| Formula | Space group | Method | Result |
|---|---|---|---|
| La4Mg7Sn6 | C2/m | r²SCAN | magnetisation 0.016 T; spin polarisation at Fermi level 14 % |
| Sr13Y6F43 | R3 | r²SCAN | magnetisation 0.013 T |
| Ti2Fe3 | I4/mmm | r²SCAN | magnetisation 0.66 T; spin polarisation at Fermi level -19 % |
| Co5RhGa6 | Cmmm, no. 65 | r²SCAN | magnetisation 0.019 T; spin polarisation at Fermi level -2 % |
| Sr9Ge3N2 | P-3m1 | r²SCAN | magnetisation 0.025 T; spin polarisation at Fermi level 16 % |
| Y6ZnSn2 | P-62m | r²SCAN | magnetisation 0.20 T; spin polarisation at Fermi level 70 % |
| CeNiH4 | P2_1/m, no. 11 | r²SCAN | magnetisation 0.21 T |
| Mg2Fe3O8 | C2/m, no. 12 | r2SCAN+U | magnetisation 0.17 T; spin polarisation at Fermi level 100 % |